First-principles data

LiUTiS4 (Imma) / DFT-r2SCAN / states at the Fermi level per eV per atom of its element (U 6d) 0.14 / states at the Fermi level per eV per atom of its element (U 5f) 0.86 / states at the Fermi level per eV per atom of its element (Ti 3d) 1.95 / states at the Fermi level per eV per atom of its element (S 3p) 0.056
TlSc(SeO4)2 (C2/m, monoclinic) / DFT-r2SCAN / energy above hull 0.0 meV/atom / cohesive energy 4.28 eV/atom / density 4.43 g/cm³ / formation energy with spin-orbit coupling -1.436 eV/atom